BiAsS3 [Pnma] by r2SCAN with spin–orbit coupling (remark: The undoped crystal's own electrons and holes change the coefficient by 10 μV/K or more up to 10¹⁹ per cm³ at 900 K, and the second set's often at heavier doping and lower temperature too. Those values hang on the gap, and on giving electrons and holes the same relaxation time. r2SCAN usually makes a gap too narrow. HSE06 gives these bands a gap of 1.29 eV) -> intrinsic Seebeck coefficient at 600 K -453 μV/K, intrinsic Seebeck coefficient at 900 K -292 μV/K
Ba2Zn2Bi2O [P6_3/mmc] by r2SCAN with spin–orbit coupling (remark: The undoped crystal's own electrons and holes change the coefficient by 10 μV/K or more up to 10¹⁸ per cm³ at 300 K, up to 10¹⁹ at 600 K and up to 10²⁰ at 900 K, and the second set's often at heavier doping and lower temperature too. Those values, of which some even have their sign reversed, hang on the gap, and on giving electrons and holes the same relaxation time. r2SCAN can close a real gap) -> thermopower S (undoped, a direction, 300 K) -14 μV/K, thermopower S (undoped, a direction, 600 K) -55 μV/K, thermopower S (undoped, a direction, 900 K) -86 μV/K
CuScS2 [P3m1] by r2SCAN with spin–orbit coupling (remark: The undoped crystal's own electrons and holes change the coefficient by 10 μV/K or more up to 10¹⁸ per cm³ at 900 K, and the second set's often at heavier doping and lower temperature too. Those values hang on the gap, and on giving electrons and holes the same relaxation time. r2SCAN usually makes a gap too narrow. HSE06 gives these bands a gap of 1.89 eV) -> intrinsic Seebeck coefficient at 600 K -47 μV/K, intrinsic Seebeck coefficient at 900 K -2 μV/K
Cu2HgSnTeSe3 [Cm] by r2SCAN with spin–orbit coupling (remark: The undoped crystal's own electrons and holes change the coefficient by 10 μV/K or more up to 10²⁰ per cm³ at 300 K, up to 10²⁰ at 600 K and up to 10²⁰ at 900 K, and the second set's often at heavier doping and lower temperature too. Those values, of which some even have their sign reversed, hang on the overlap, and on giving electrons and holes the same relaxation time. r2SCAN can close a real gap) -> intrinsic Seebeck coefficient at 300 K -24 μV/K, intrinsic Seebeck coefficient at 600 K -41 μV/K, intrinsic Seebeck coefficient at 900 K -45 μV/K
SrYCuTe2Se [Cmcm] by r2SCAN with spin–orbit coupling (remark: The undoped crystal's own electrons and holes change the coefficient by 10 μV/K or more up to 10¹⁸ per cm³ at 900 K, and the second set's often at heavier doping and lower temperature too. Those values hang on the gap, and on giving electrons and holes the same relaxation time. r2SCAN usually makes a gap too narrow. HSE06 gives these bands a gap of 1.10 eV) -> thermopower S (undoped, a direction, 600 K) -109 μV/K, thermopower S (undoped, a direction, 900 K) -119 μV/K, undoped b-axis Seebeck coefficient at 600 K 26 μV/K, undoped b-axis Seebeck coefficient at 900 K 33 μV/K, Seebeck coefficient Sc of the undoped material at 600 K -56 μV/K, Seebeck coefficient Sc of the undoped material at 900 K -84 μV/K
CuPtPS2 [Cmc21] by HSE06 with spin–orbit coupling -> intrinsic Seebeck coefficient at 600 K 67 μV/K, intrinsic Seebeck coefficient at 900 K 51 μV/K
Y3Rh9Sn3Si2 [P-62m] by HSE06 with spin–orbit coupling -> intrinsic Seebeck coefficient at 300 K -5 μV/K, intrinsic Seebeck coefficient at 600 K -10 μV/K, intrinsic Seebeck coefficient at 900 K -12 μV/K
Bi2Te2Se [P2_1/m] by HSE06 with spin–orbit coupling -> Seebeck coefficient along the most conductive principal axis at 300 K without doping -214 μV/K, Seebeck coefficient along the most conductive principal axis at 600 K without doping -213 μV/K, Seebeck coefficient along the most conductive principal axis at 900 K without doping -214 μV/K, 300 K undoped thermopower along the axis of second-highest σ -168 μV/K, 900 K undoped thermopower along the axis of second-highest σ 23 μV/K
CdIn2GeAs4 [I-42m] by r2SCAN with spin–orbit coupling (remark: The undoped crystal's own electrons and holes change the coefficient by 10 μV/K or more up to 10¹⁸ per cm³ at 300 K, up to 10¹⁹ at 600 K and up to 10¹⁹ at 900 K, and the second set's often at heavier doping and lower temperature too. Those values, of which some even have their sign reversed, hang on the gap, and on giving electrons and holes the same relaxation time. r2SCAN usually makes a gap too narrow. HSE06 gives these bands a gap of 0.44 eV) -> thermopower S (undoped, a direction, 300 K) -148 μV/K, thermopower S (undoped, a direction, 600 K) -99 μV/K, thermopower S (undoped, a direction, 900 K) -82 μV/K, Seebeck coefficient Sc of the undoped material at 300 K -141 μV/K, Seebeck coefficient Sc of the undoped material at 600 K -96 μV/K, Seebeck coefficient Sc of the undoped material at 900 K -76 μV/K
E-phase TiNiSi by HSE06 with spin–orbit coupling -> intrinsic Seebeck coefficient at 300 K -18 μV/K, intrinsic Seebeck coefficient at 600 K -16 μV/K, intrinsic Seebeck coefficient at 900 K -16 μV/K
mercury(II) hydroxide fluoride [P2_12_12_1] by r2SCAN with spin–orbit coupling -> intrinsic Seebeck coefficient at 900 K -644 μV/K
Hg2CdTe2Se [Cmc21] by HSE06 with spin–orbit coupling -> Seebeck coefficient Sc of the undoped material at 300 K -389 μV/K, Seebeck coefficient Sc of the undoped material at 600 K -203 μV/K, Seebeck coefficient Sc of the undoped material at 900 K -150 μV/K
Hf2Pt2InSb [I-42d] by r2SCAN with spin–orbit coupling (remark: The undoped crystal's own electrons and holes change the coefficient by 10 μV/K or more up to 10¹⁸ per cm³ at 900 K, and the second set's often at heavier doping and lower temperature too. Those values hang on the gap, and on giving electrons and holes the same relaxation time. HSE06 gives these bands a gap of 1.10 eV) -> intrinsic Seebeck coefficient at 600 K 3 μV/K, intrinsic Seebeck coefficient at 900 K -30 μV/K
C14 HfAl2 [P6_3/mmc] by r2SCAN with spin–orbit coupling (remark: The undoped crystal's own electrons and holes change the coefficient by 10 μV/K or more up to 10²¹ per cm³ at 300 K, up to 10²¹ at 600 K and up to 10²¹ at 900 K, and the second set's often at heavier doping and lower temperature too. Those values, of which some even have their sign reversed, hang on the overlap, and on giving electrons and holes the same relaxation time. HSE06 gives these bands no gap) -> intrinsic Seebeck coefficient at 300 K -11 μV/K, intrinsic Seebeck coefficient at 600 K -5 μV/K, intrinsic Seebeck coefficient at 900 K -8 μV/K
Cu9SbAs2S12 [I-42m] by HSE06 with spin–orbit coupling -> thermopower S (undoped, a direction, 300 K) -279 μV/K, thermopower S (undoped, a direction, 600 K) -113 μV/K, thermopower S (undoped, a direction, 900 K) -68 μV/K, Seebeck coefficient Sc of the undoped material at 300 K 362 μV/K, Seebeck coefficient Sc of the undoped material at 600 K 346 μV/K, Seebeck coefficient Sc of the undoped material at 900 K 297 μV/K
Sr2Ca3Sb4 [P2_1/c] by r2SCAN with spin–orbit coupling (remark: The undoped crystal's own electrons and holes change the coefficient by 10 μV/K or more up to 10¹⁸ per cm³ at 300 K, up to 10²⁰ at 600 K and up to 10²⁰ at 900 K, and the second set's often at heavier doping and lower temperature too. Those values, of which some even have their sign reversed, hang on the gap, and on giving electrons and holes the same relaxation time. r2SCAN usually makes a gap too narrow. HSE06 gives these bands a gap of 0.52 eV) -> Seebeck coefficient along the most conductive principal axis at 300 K without doping 88 μV/K, Seebeck coefficient along the most conductive principal axis at 600 K without doping 30 μV/K, Seebeck coefficient along the most conductive principal axis at 900 K without doping -3 μV/K, 300 K undoped thermopower along the axis of second-highest σ -451 μV/K, 600 K undoped thermopower along the axis of second-highest σ -349 μV/K, 900 K undoped thermopower along the axis of second-highest σ -292 μV/K
Cs2Te2 [Pbam] by HSE06 with spin–orbit coupling -> thermopower S (undoped, a direction, 900 K) -436 μV/K, undoped b-axis Seebeck coefficient at 900 K -797 μV/K, Seebeck coefficient Sc of the undoped material at 900 K 636 μV/K
MgTiNi2Sb2 [I-42d] by r2SCAN with spin–orbit coupling (remark: The undoped crystal's own electrons and holes change the coefficient by 10 μV/K or more up to 10¹⁹ per cm³ at 600 K and up to 10²⁰ at 900 K, and the second set's often at heavier doping and lower temperature too. Those values hang on the gap, and on giving electrons and holes the same relaxation time. HSE06 gives these bands a gap of 0.54 eV) -> thermopower S (undoped, a direction, 300 K) -115 μV/K, thermopower S (undoped, a direction, 600 K) -28 μV/K, thermopower S (undoped, a direction, 900 K) 22 μV/K, Seebeck coefficient Sc of the undoped material at 300 K 717 μV/K, Seebeck coefficient Sc of the undoped material at 600 K 357 μV/K, Seebeck coefficient Sc of the undoped material at 900 K 246 μV/K
CuScZrS4 [Imma] by HSE06 with spin–orbit coupling -> intrinsic Seebeck coefficient at 600 K -170 μV/K, intrinsic Seebeck coefficient at 900 K -90 μV/K
RhBi2 [P-1] by r2SCAN with spin–orbit coupling (remark: The undoped crystal's own electrons and holes change the coefficient by 10 μV/K or more up to 10²¹ per cm³ at 300 K, up to 10²¹ at 600 K and up to 10²¹ at 900 K, and the second set's often at heavier doping and lower temperature too. Those values hang on the overlap, and on giving electrons and holes the same relaxation time. HSE06 gives these bands no gap) -> intrinsic S at T = 300 K along the principal axis with the smallest σ 20 μV/K, intrinsic S at T = 600 K along the principal axis with the smallest σ 15 μV/K, intrinsic S at T = 900 K along the principal axis with the smallest σ 1 μV/K
IrBiP [P2_1/c] by r2SCAN with spin–orbit coupling (remark: The undoped crystal's own electrons and holes change the coefficient by 10 μV/K or more up to 10¹⁸ per cm³ at 300 K, up to 10¹⁹ at 600 K and up to 10²⁰ at 900 K, and the second set's often at heavier doping and lower temperature too. Those values, of which some even have their sign reversed, hang on the gap, and on giving electrons and holes the same relaxation time. r2SCAN usually makes a gap too narrow. HSE06 gives these bands a gap of 0.44 eV) -> intrinsic S at T = 300 K along the principal axis with the smallest σ 27 μV/K, intrinsic S at T = 600 K along the principal axis with the smallest σ 40 μV/K, intrinsic S at T = 900 K along the principal axis with the smallest σ 12 μV/K
Cu2MgSiTe4 [I-42m] by r2SCAN with spin–orbit coupling (remark: The undoped crystal's own electrons and holes change the coefficient by 10 μV/K or more up to 10¹⁸ per cm³ at 900 K, and the second set's often at heavier doping and lower temperature too. Those values hang on the gap, and on giving electrons and holes the same relaxation time. r2SCAN usually makes a gap too narrow. HSE06 gives these bands a gap of 1.37 eV) -> intrinsic Seebeck coefficient at 600 K -35 μV/K, intrinsic Seebeck coefficient at 900 K 26 μV/K
Rb3Sb2Br9 [P-3m1] by r2SCAN with spin–orbit coupling -> thermopower S (undoped, a direction, 900 K) -262 μV/K, Seebeck coefficient Sc of the undoped material at 900 K 352 μV/K
Ga5As3S3 [Pmm2] by r2SCAN with spin–orbit coupling -> intrinsic Seebeck coefficient at 900 K -199 μV/K